Computed values

Calculations on C11b Cr2Al (I4/mmm) (at 4 GPa) with HLE17 yield a density of states within about 0.2 eV of the Fermi level of 0.789 states/eV per atom and a mean Fermi velocity of 2.936 10⁵ m/s.